{"formula": "Y5Ag2Bi", "sg": "I4/mcm", "case": "(100) facet", "xc": "r2SCAN", "surface energy σ [J/m^2]": 1.04}
{"formula": "PaTiTc2", "sg": "Fm-3m", "case": "(110) surface", "xc": "r2SCAN", "surface energy σ [J/m^2]": 1.70}
{"formula": "RaN2", "sg": "C2/c", "case": "(010) surface, 4.5 Å film", "xc": "PBEsol", "surface energy σ [J/m^2]": 0.68}
{"formula": "Ba4In2Te2Se5", "sg": "P4/mbm", "case": "(201) facet", "xc": "r2SCAN+rVV10", "surface energy σ [J/m^2]": 0.61}
{"formula": "USbSe", "sg": "P4/nmm", "case": "(100) facet, 10.2 Å thick", "xc": "PBEsol", "surface energy σ [J/m^2]": 0.91}
{"formula": "Li2CdGeSe4", "sg": "I-4", "case": "(110) surface", "xc": "r2SCAN", "surface energy σ [J/m^2]": 0.52}
{"formula": "Ti2Al3", "sg": "P4/m", "case": "(110) facet, 4.4 Å thick", "xc": "r2SCAN", "surface energy σ [J/m^2]": 2.31}
{"formula": "Ho2PoS2", "sg": "Immm", "case": "(013) facet", "xc": "r2SCAN+rVV10", "remark": "may be polar", "surface energy σ [J/m^2]": 1.03}
{"formula": "SrCuBiS3", "sg": "P21/m", "case": "(010) facet, 7.9 Å thick", "xc": "PBEsol+D3(BJ)", "remark": "doubtful: it includes the strain energy of another functional's geometry", "surface energy σ [J/m^2]": 0.98}
{"formula": "AgAlSi2As4", "sg": "I-4", "case": "(110) surface", "xc": "r2SCAN", "remark": "may be polar", "surface energy σ [J/m^2]": 0.69}
{"formula": "antiperovskite Ho3InN", "case": "(210) facet", "xc": "r2SCAN", "surface energy σ [J/m^2]": 1.55}
{"formula": "SrZn4O5", "sg": "P3m1", "case": "(11-20) facet", "xc": "r2SCAN", "remark": "perhaps lowered by a distortion", "surface energy σ [J/m^2]": 0.44}
{"formula": "VPd6Al", "sg": "P4/mmm", "case": "(111) facet", "xc": "r2SCAN", "surface energy σ [J/m^2]": 1.80}
{"formula": "PrGaO3", "sg": "Pnma", "case": "(001) surface, ending in 2 O over O", "xc": "r2SCAN", "surface energy σ [J/m^2]": 1.50}
{"formula": "CsGaCl3", "sg": "P-1", "case": "(010) facet, 19.9 Å thick", "xc": "r2SCAN-L", "remark": "doubtful: it includes the strain energy of another functional's geometry", "surface energy σ [J/m^2]": 0.13}
{"formula": "In6TeO12", "sg": "R-3", "case": "(10-11) facet, top layer InO2, then In", "xc": "r2SCAN", "surface energy σ [J/m^2]": 1.27}
{"formula": "Cs4BaI5", "sg": "I4/m", "case": "(001) facet", "xc": "r2SCAN", "surface energy σ [J/m^2]": 0.09}
{"formula": "BiPaCl8", "sg": "Pnma", "case": "(011) facet", "xc": "r2SCAN+rVV10", "surface energy σ [J/m^2]": 0.14}
{"formula": "K3TeSeSCl", "sg": "Pm", "case": "(110) facet", "xc": "r2SCAN+rVV10", "surface energy σ [J/m^2]": 0.29}
{"formula": "Li3Cu8", "sg": "P-1", "case": "(11-1) facet", "xc": "r2SCAN", "surface energy σ [J/m^2]": 1.14}
{"formula": "TcSbO2F8", "sg": "P21/c", "case": "(010) facet, top layer half a plane of O2F2, then Tc, 2 F, F, 2 F, SbOF2, SbOF2, 2 F, F, 2 F, Tc, O2F2 and Tc", "xc": "r2SCAN+rVV10", "surface energy σ [J/m^2]": 0.26}
{"formula": "GaTe", "sg": "I4/mcm", "case": "(100) surface", "xc": "r2SCAN+rVV10", "surface energy σ [J/m^2]": 0.30}
{"formula": "Ni2Cu2Al3", "sg": "R3m", "case": "(11-20) facet, 5.4 Å thick", "xc": "EAM (force field)", "surface energy σ [J/m^2]": 1.42}
{"formula": "Ag4Cu5", "sg": "P-1", "case": "(001) facet, 11.6 Å thick", "xc": "r2SCAN", "surface energy σ [J/m^2]": 1.15}